[r2SCAN meta-GGA] Sc5CBi2Sb (space group P4/mmm): ρλ along the worst axis = 43.8 ×10⁻¹⁶ Ω m², current spin polarization = 17 %
[r2SCAN meta-GGA] MoCoNi6 (space group Amm2): compression modulus = 229 GPa
[HSE06 hybrid DFT] VBaSe2H (space group P4/mmm) (remark: not the ground state): maximum spin magnetic moment on a single atom = 1.992 Bohr magnetons
[r2SCAN meta-GGA] Ca3Al2N4 (space group C2/c): compression modulus = 121 GPa
[HSE06 hybrid DFT] GaZn2AuLa (space group I4mm): calculated bandgap energy = 0.00 eV
[HSE06 hybrid DFT] MgO2F2 (space group C2/m): size of the largest magnetic moment inside any oxygen atomic sphere = 0.56 Bohr magnetons
[r2SCAN meta-GGA] Ta4GeB3 (space group P63/mmc): optical absorption per unit volume of a small spherical particle in water between 400 and 700 nm = 12 μm²/μm³, optical absorption per unit volume of a small spherical particle in water between 700 and 1350 nm = 4.7 μm²/μm³
[r2SCAN meta-GGA] ThCr2Si2-type Co2ScSi2: V/N = 13.4 Å^3/atom
[r²SCAN with HSE06 band edges] InIrZrMg (space group F-43m), Ga replacing In (GaIn), in the growth that favours it most: defect formation energy of the 0 charge state for EF at the valence band edge = 0.15 eV
[r2SCAN meta-GGA] Na5InS4 (space group P21/m): electron effective mass along b = 0.30 m₀, electron effective mass along a direction 24° from [10−1] = 0.32 m₀, electron effective mass along a direction 15° from [101] = 0.35 m₀
[r²SCAN+SOC] GaBF4 (space group Pnma), holes (remark: The holes are so heavy that they may hop rather than move in bands, which the calculation assumes): thermopower S with 1e+18 carriers/cm³ at 900 K = 873 μV/K, thermopower S with 1e+19 carriers/cm³ at 900 K = 674 μV/K, thermopower S with 1e+20 carriers/cm³ at 900 K = 476 μV/K, thermopower S with 1e+21 carriers/cm³ at 900 K = 278 μV/K
[r2SCAN meta-GGA] Ir4RhLa2B4 (space group Fmmm): reflectivity for light of wavelength 450 nm = 45 %, reflectivity for light of wavelength 550 nm = 49 %, reflectivity for light of wavelength 633 nm = 49 %, reflectivity for light of wavelength 650 nm = 50 %
[r²SCAN+rVV10] PuIClF (space group R3m): total magnetic moment per atom = 1.25 μB per atom
[r²SCAN+rVV10] NiSi2S5 (space group P21): total magnetic moment per atom = 0.00 μB per atom
[PBEsol on HSE06 bands+SOC] chalcopyrite ZnSiP2 (space group I-42d), holes (remark: The power factor isn't converged with the carriers' mesh of wavevectors): drift mobility μa along a at T = 300 K = 360 cm²/(V s), 300 K charge-carrier drift mobility parallel to the c-axis = 480 cm²/(V s)
[r²SCAN+U+rVV10] InMn2TlBr8 (space group C2/m): closest Mn–Br contact distance = 2.43 Å, closest In–Br contact distance = 2.65 Å, closest Tl–Br contact distance = 3.36 Å
[r²SCAN+SOC] bismuth diselenide (space group C2/m), hole transport (remark: The undoped crystal's own electrons and holes change the coefficient by 10 μV/K or more up to 10¹⁹ per cm³ at 600 K and up to 10²⁰ at 900 K, and the second set's often at heavier doping and lower temperature too. Those values, of which some even have their sign reversed, hang on the gap, and on giving electrons and holes the same relaxation time. r2SCAN usually makes a gap too narrow. HSE06 gives these bands a gap of 0.45 eV): thermopower S with 1e+18 carriers/cm³ at 300 K = 518 μV/K, thermopower S with 1e+19 carriers/cm³ at 300 K = 336 μV/K, thermopower S with 1e+20 carriers/cm³ at 300 K = 181 μV/K, thermopower S with 1e+21 carriers/cm³ at 300 K = 50 μV/K
[DFT (PBEsol)] Al4Ga3InAs8 (space group C2): V/N = 23.6 Å^3/atom
[r²SCAN+rVV10] Fm-3m Cu(111) on Pnma PtSi(101), fit 2: work of separation W_sep = 3.09 J m-2, minimum atom–atom distance between film and substrate = 2.37 Å, contact potential = -0.150 eV
[r²SCAN+rVV10] bcc Mo (110)/orthorhombic V3B4 (001): work of separation W_sep = 5.17 J m-2, minimum atom–atom distance between film and substrate = 2.45 Å, contact potential = 0.69 eV
[r²SCAN with HSE06 band edges] B1 yttrium nitride, Ni replacing Y (NiY), in the growth that favours it most: defect formation energy of the -1 charge state for EF at the valence band edge = 4.18 eV, defect formation energy of the -2 charge state for EF at the valence band edge = 6.13 eV
[PET-MAD-S 1.6 (machine-learned potential)] Ag2MgBa3 (space group P4/mmm): elastic stiffness coefficient c44 = 16.25 GPa, ν (Hill average) = 0.293, longitudinal acoustic velocity (polycrystalline average) = 2.826 km s⁻¹, isotropic aggregate VS = 1.530 km s⁻¹, Debye temperature derived from elastic moduli = 154.4 K
[r²SCAN+rVV10] Cu2Li3Br6 (space group R-3m): total magnetic moment per atom = 0.09 μB per atom
[r2SCAN meta-GGA] ZnV4 (space group I4/mmm): Im ε_inter at ħω = 0.5 eV = 74, Im ε_inter at ħω = 0.75 eV = 48, Im ε_inter at ħω = 1 eV = 43, Im ε_inter at ħω = 1.25 eV = 37, Im ε_inter at ħω = 1.5 eV = 29, Im ε_inter at ħω = 2 eV = 24
[r²SCAN+SOC] Mo2Ca5N7 (space group P-1) (remark: The undoped crystal's own electrons and holes change the coefficient by 10 μV/K or more up to 10¹⁸ per cm³ at 900 K, and the second set's often at heavier doping and lower temperature too. Those values hang on the gap, and on giving electrons and holes the same relaxation time. r2SCAN usually makes a gap too narrow. HSE06 gives these bands a gap of 2.20 eV; The holes are so heavy that they may hop rather than move in bands, which the calculation assumes): intrinsic S(900 K) along the σ_max axis = -146 μV/K, intrinsic S at T = 900 K along the principal axis with the second-largest σ = -613 μV/K, S (undoped, third-best conducting axis, 900 K) = -511 μV/K
[r2SCAN meta-GGA] Al3Ta2TiHf (space group P-6m2): formation energy per atom = -0.37 eV per atom
[revTPSS] frohbergite (iron ditelluride): total magnetic moment per atom = 0.00 μB per atom
[r²SCAN+U+rVV10] C4H8MnN2O6 (space group C2/c): total magnetic moment per atom = 0.00 μB per atom
[r²SCAN with HSE06 band edges] ordered Sc2Se0.5S2.5 (space group C2/m), Mg replacing Sc (MgSc), site 4i at 0.49 0 0.73, in the growth that favours it most (remark: further charges may be stable): defect formation energy of the +1 charge state for EF at the valence band edge = 1.12 eV, defect formation energy of the 0 charge state for EF at the valence band edge = 0.82 eV, defect formation energy of the -1 charge state for EF at the valence band edge = 1.12 eV
[r²SCAN+rVV10] SnSeCl (space group P-1): formation energy per atom = -0.74 eV per atom
[r2SCAN meta-GGA] WRh2MnO8 (space group Cmmm): density of states within about 0.4 eV of the Fermi energy = 0.364 states/eV per atom, spin polarization around the Fermi energy = 40.32 %, maximum spin magnetic moment on a single atom = 3.153 Bohr magnetons
[r²SCAN+rVV10] rhombohedral Sb (0001)/tetragonal AgTcO4 (001): minimum atom–atom distance between film and substrate = 2.82 Å, interface dipole Δ = -1.31 eV